r2SCAN predicts that NiPd2Cu (P4/mmm) has a net magnetic moment of 1.41 μB per formula unit. r2SCAN+U predicts that NaVMo2O8 (C2/m) has a net magnetic moment of 2.00 μB per formula unit.